{"formula": "CuNa₅O₄", "sg": "#129", "xc": "DFT (r2SCAN)", "energy separation between the two highest valence bands [eV]": 0.38}
{"formula": "PtNi", "sg": "#51", "xc": "DFT-PBEsol", "resistivity at 300 K with current parallel to a [uOhm cm]": 7.8, "ρ_b(300 K) [uOhm cm]": 5.9, "resistivity parallel to c at 300 K [uOhm cm]": 7.8}
{"formula": "body-centered tetragonal NbO₂(100) slab", "sg": "#88", "case": "top layer O, then O and Nb, from the bulk band edges", "xc": "DFT (r2SCAN)", "E_vac − E_VBM [eV]": 4.44}
{"formula": "Au₅Ta", "sg": "#12", "xc": "DFT (r2SCAN)", "unscreened free-electron (Drude) plasma energy [eV]": 4.64, "lowest principal unscreened plasma frequency [eV]": 3.41, "lowest volume plasmon energy E_p [eV]": 21.34, "negative of the ratio of the real to the imaginary part of the permittivity at 633 nm": 0.27, "solar energy absorption of an opaque layer [%]": 39, "T_lum (film thickness 10 nm) [%]": 27}
{"formula": "C₆H₁₁N₇O₄", "sg": "#2", "xc": "r2SCAN+rVV10", "elastic modulus c11 [GPa]": 25.4, "elastic modulus c12 [GPa]": 8.3, "elastic modulus c13 [GPa]": 14.6, "elastic modulus c22 [GPa]": 80.6, "elastic modulus c23 [GPa]": 24.3, "elastic modulus c33 [GPa]": 90.4}
{"formula": "VPtCs₂S₄", "sg": "#70", "xc": "r2SCAN+rVV10", "magnitude of the V quadrupole coupling constant [MHz]": 3.87, "maximum vanadium nuclear quadrupole resonance (NQR) frequency [MHz]": 0.799, "V_zz(S) [×10²¹ V/m²]": 9.03, "quadrupole asymmetry parameter for sulfur": 0.47, "magnitude of the S quadrupole coupling constant [MHz]": 15.2, "maximum sulfur nuclear quadrupole resonance (NQR) frequency [MHz]": 7.85}
{"formula": "HfNa₂SeS₂", "sg": "#12", "xc": "DFT (r2SCAN)", "electron mass 3° off the a-axis [m_0]": 0.55, "electron effective mass at 3° from the normal to the ab plane [m_0]": 1.4, "b-axis electron effective mass [m_0]": 2.4}
{"formula": "Sr₆N₃Br₂Cl", "sg": "#164", "xc": "DFT (r2SCAN)", "minimum Sr–N interatomic distance [Å]": 2.63, "minimum Sr–Cl interatomic distance [Å]": 3.13, "minimum Sr–Br interatomic distance [Å]": 3.25}
{"formula": "Ti7Bi2", "sg": "P-62m", "xc": "DFT (r2SCAN)", "ε′(633 nm)": 2.4, "imaginary part of the dielectric constant at a wavelength of 633 nm": 25}
{"formula": "YbCaPBr", "sg": "#160", "xc": "r2SCAN+rVV10", "calculated band gap with SOC [eV]": 0.00}
{"formula": "CrCoS₃", "sg": "#11", "case": "600 K", "xc": "DFT (r2SCAN)", "third- to second-order force ratio F_3/F_2 in percent at classical thermal displacements": 22, "four-phonon share of heat-carrying phonon scattering in per cent": 6, "tunnelling contribution as a percentage of thermal conductivity": 4}
{"formula": "RuCa₃O₆", "sg": "#148", "case": "300 K", "xc": "DFT (r2SCAN)", "phonon frequency below which 50% of the heat is carried [1/cm]": 66, "phonon frequency below which 90% of the heat is carried [1/cm]": 151}
{"formula": "Sn₆V₆Lu", "sg": "#191", "xc": "DFT (r2SCAN)", "average QTAIM charge of Lu [e]": 1.51, "average QTAIM charge of V [e]": 0.52, "average QTAIM charge of Sn [e]": -0.77}
{"formula": "Fr2TlMo3F12", "sg": "R-3m", "xc": "r2SCAN+U", "formation energy relative to the convex hull [meV atom⁻¹]": 3, "mass per unit volume [g/cm3]": 5.55, "formation energy per atom including spin-orbit coupling [eV atom⁻¹]": -2.765}
{"formula": "Sn₂Zr", "sg": "#63", "xc": "hybrid DFT (HSE06)", "density of states N(E) averaged over approximately E_F ± 0.2 eV [states/eV per atom]": 0.280, "VRH shear modulus G [GPa]": 56.48, "E_VRH [GPa]": 140.7, "VRH Poisson's ratio": 0.246, "polycrystalline longitudinal sound velocity [km/s]": 4.587, "S-wave velocity of the polycrystalline material [km/s]": 2.663}
{"formula": "BeO", "case": "neutral O vacancy, wurtzite, charge 0", "xc": "RPA+ on HSE06's orbitals", "remark": "this method missed its lab check", "E_f (μ = 1/2 E(O₂), free molecule) [eV]": 8.03}
{"formula": "orthorhombic Ba₂ZnBi₂ (010)/cubic Rb₂TeCl₆ (100) interface", "xc": "r2SCAN+rVV10", "work of separation per unit area [J/m2]": 0.314, "minimum atom–atom distance between film and substrate [Å]": 3.31, "interface dipole [eV]": 0.201}
{"formula": "SbP₅", "sg": "#8", "xc": "r2SCAN+rVV10", "calculated band gap [eV]": 0.67}
{"formula": "monoclinic Mo₃Sm₂O₁₂", "xc": "hybrid DFT (HSE06)", "electronic part of the relative permittivity (ε_el)": 3.80, "index of refraction (n)": 1.95, "refractive index anisotropy (Δn)": 0.045, "normal-incidence reflectance below the band gap": 0.104, "electronic polarizability [Å³ per formula unit]": 27.4}
{"formula": "Ru₂Y", "sg": "#227", "xc": "r2SCAN, from the Fermi surface", "direction-averaged plasma frequency [eV]": 3.88}
{"formula": "AlZnIr₂Ca₂", "sg": "#72", "xc": "DFT (r2SCAN)", "V_zz(Ca) [×10²¹ V/m²]": 0.56, "quadrupole asymmetry parameter for calcium": 0.49, "magnitude of the Ca quadrupole coupling constant [MHz]": 0.555, "maximum calcium nuclear quadrupole resonance (NQR) frequency [MHz]": 0.116, "V_zz(Zn) [×10²¹ V/m²]": 1.02, "quadrupole asymmetry parameter for zinc": 0.37}
{"formula": "Cr₃Nb₂B₄", "sg": "#14", "xc": "DFT (r2SCAN)", "N(E_F) [per eV per atom]": 0.49}
{"formula": "As2Se3", "sg": "Pnma", "case": "Se vacancy, site 4c at 0.21 0.25 0.31, in the growth that favours it most", "xc": "r2SCAN+rVV10 with HSE06 band edges", "remark": "further charges may be stable; The perfect crystal gains by a distortion that a defect or a carrier set off in another calculation, so it is probably unstable at 0 K, and these numbers are for the undistorted form; From another starting structure this defect rearranged the whole cell, so a lower form exists, its energies are upper limits, and its levels may be wrong", "charge-state +2 formation energy (E_F at the VB maximum) [eV]": -0.58, "charge-state 0 formation energy (E_F at the VB maximum) [eV]": 1.08}
{"formula": "V₂Si₂O₇", "sg": "#2", "xc": "hybrid DFT (HSE06)", "magnitude of the largest V magnetic moment within atomic spheres [μ_B]": 1.55}
{"formula": "NbBaS₃(11-20) slab", "sg": "#194", "case": "top layer a half-occupied layer of S, then BaNbS", "xc": "DFT (r2SCAN)", "specific surface energy [J/m2]": 0.35}
{"formula": "AlWMoTi", "sg": "#99", "xc": "hybrid DFT (HSE06)", "remark": "doubtful: it includes the strain energy of another functional's geometry", "formation energy [eV atom⁻¹]": -0.22}
{"formula": "ThPbTl₂Se₄", "sg": "#10", "xc": "r2SCAN+rVV10", "V_zz(Pb) [×10²¹ V/m²]": 7.06, "quadrupole asymmetry parameter for lead": 0.13, "V_zz(Th) [×10²¹ V/m²]": 13.6, "quadrupole asymmetry parameter for thorium": 0.84, "magnitude of the Th quadrupole coupling constant [MHz]": 1019, "maximum thorium nuclear quadrupole resonance (NQR) frequency [MHz]": 277}
{"formula": "ThSrNa₂S₄", "sg": "#10", "xc": "r2SCAN+rVV10 shifted to the HSE06 gap", "energy at which direct absorption first reaches 1 per micrometre [eV]": 3.83, "calculated absorption onset relative to the band gap [eV]": 0.62, "energy at which direct absorption first reaches 10 per micrometre [eV]": 4.15, "direct absorption coefficient at 589 nm [per μm]": 0.00, "ideal solar cell efficiency for a 0.5 μm thick absorber with direct absorption only [%]": 0.9}
{"formula": "monoclinic WZnO₄", "case": "(010) in-plane biaxial strain of +2%, no out-of-plane cell relaxation", "xc": "GLLB-SC", "calculated smallest valence-to-conduction band gap at the same k-point [eV]": 5.046}
{"formula": "Sr2SnS5", "sg": "P21212", "case": "119Sn Mössbauer spectrum", "xc": "DFT (r2SCAN)", "site-averaged isomer shift δ_IS (CaSnO₃ or SnO₂ reference) [mm/s]": 1.33}
{"formula": "ordered Rb₀.₂₅K₀.₇₅CuO", "sg": "#44", "xc": "DFT (r2SCAN)", "maximum zone-centre vibrational frequency of the computational cell [1/cm]": 630.0, "ΔE_mix vs. Cmcm KCuO and Cmcm RbCuO [meV atom⁻¹]": 4.833}
{"formula": "amorphous Hf82La18 oxide", "xc": "r2SCAN+rVV10", "remark": "a learned potential made the glass; this method failed its lab check; its conductivities tend to be low", "AF thermal conductivity at 600 K [W m⁻¹ K⁻¹]": 0.929}